Calculated properties

formula & symmetry & method & modulus of rigidity (G) [GPa] & Young's modulus [GPa] \\
\hline
barium niobium rhenium oxide (BaNbReO$_7$) & R$\bar{3}$, No. 148 & r2SCAN & 24 & 64 \\